{"compound": "La6NiTe2", "space_group": "P-62m", "method": "r2SCAN+rVV10", "dNN(La–Ni) [Å]": 2.91, "dNN(La–Te) [Å]": 3.33}
{"compound": "Mg2Rh3Ir3B4", "space_group": "Pm", "method": "r2SCAN meta-GGA", "dNN(Ir–B) [Å]": 2.14, "dNN(Rh–B) [Å]": 2.15, "dNN(Mg–Ir) [Å]": 2.80, "dNN(Mg–Rh) [Å]": 2.81}
{"compound": "Hf4RhN2", "space_group": "Cmcm", "method": "r2SCAN meta-GGA", "dNN(Hf–N) [Å]": 2.23, "dNN(Hf–Rh) [Å]": 2.60}
{"compound": "Ti4Ir2In5", "space_group": "P2/m", "method": "r2SCAN meta-GGA", "dNN(Ti–Ir) [Å]": 2.59, "dNN(Ir–In) [Å]": 2.83, "shortest In–In distance [Å]": 2.97}
{"compound": "YMn2SiN", "space_group": "Cmcm", "method": "r2SCAN meta-GGA", "dNN(Mn–N) [Å]": 1.88, "dNN(Mn–Si) [Å]": 2.41, "dNN(Y–N) [Å]": 2.53}
{"compound": "TlCuBr5", "space_group": "C2/c", "method": "r2SCAN+rVV10", "dNN(Cu–Br) [Å]": 2.32, "dNN(Tl–Br) [Å]": 2.55}
{"compound": "KCdAu3(CN)6", "space_group": "P312", "method": "r2SCAN meta-GGA", "dNN(C–N) [Å]": 1.16, "dNN(Au–C) [Å]": 1.98, "dNN(Cd–N) [Å]": 2.34, "dNN(K–N) [Å]": 2.86}
{"compound": "GdBiO3", "space_group": "R-3", "method": "r2SCAN meta-GGA", "dNN(Bi–O) [Å]": 2.22, "dNN(Gd–O) [Å]": 2.27}
{"compound": "LaBiOSe2", "space_group": "P4/nmm", "method": "r2SCAN+rVV10", "dNN(La–O) [Å]": 2.39, "dNN(Bi–Se) [Å]": 2.63}
{"compound": "Ca3Ga3Sn2O12", "space_group": "Ia-3d", "method": "r2SCAN meta-GGA", "dNN(Ga–O) [Å]": 1.85, "dNN(Sn–O) [Å]": 2.06, "dNN(Ca–O) [Å]": 2.42}
{"compound": "ordered Cs0.5Rb0.5SbSe2", "space_group": "C2", "method": "r2SCAN+rVV10", "dNN(Sb–Se) [Å]": 2.57, "dNN(Cs–Se) [Å]": 3.51, "dNN(Rb–Se) [Å]": 3.51}
{"compound": "Na3SmMn3O3(AsO4)3", "space_group": "P6_3/m", "method": "r2SCAN+U", "dNN(As–O) [Å]": 1.66, "dNN(Mn–O) [Å]": 1.89, "dNN(Na–O) [Å]": 2.28, "dNN(Sm–O) [Å]": 2.50}